formula  space group  system  theory  result
Ba2HfTiO6  P4mm  Ba vacancy, in the growth that favours it most  r2SCAN with HSE06 band edges  formation energy with Fermi level at valence band top (charge +2) 2.69 eV; formation energy with Fermi level at valence band top (charge +1) 3.08 eV; formation energy with Fermi level at valence band top (charge -2) 4.95 eV
K4CaPu3O12  Im-3m  -  r2SCAN+U  electrons per atom (filled shells, K 3p) 6.0; band centre from the valence band top (filled shells, K 3p) -12.52 eV; electrons per atom (filled shells, Pu 6d) 1.6; band centre from the valence band top (filled shells, Pu 6d) -3.74 eV; electrons per atom (filled shells, Pu 5f) 4.7; band centre from the valence band top (filled shells, Pu 5f) -2.22 eV
Nb<sub>2</sub>AlC MAX phase  -  -  r2SCAN  mean on site force constant (Nb) 280 N/m; mean on site force constant (Al) 104 N/m; mean on site force constant (C) 261 N/m
perovskite NdTiO<sub>3</sub>  -  -  r2SCAN+U  mean Bader charge (Nd) 2.18 e; mean Bader charge (Ti) 2.04 e; mean Bader charge (O) -1.41 e
HgP2  Pna21  -  r2SCAN  nearest neighbours (P–P) 2.18 Å; nearest neighbours (Hg–P) 2.51 Å
hilgardite-type Ba<sub>2</sub>B<sub>5</sub>O<sub>9</sub>Cl  -  -  r2SCAN  electrons per atom (filled shells, Ba 5p) 5.9; band centre from the valence band top (filled shells, Ba 5p) -10.08 eV; electrons per atom (filled shells, B 2p) 1.1; band centre from the valence band top (filled shells, B 2p) -5.09 eV; electrons per atom (filled shells, O 2p) 5.0; band centre from the valence band top (filled shells, O 2p) -2.85 eV
InAu<sub>2</sub>Sb  P4/mmm  -  PBEsol  volume 22.4 Å³ per atom
BaGaAlTe<sub>4</sub>  P4/nbm  -  r2SCAN+rVV10  volume 34.9 Å³ per atom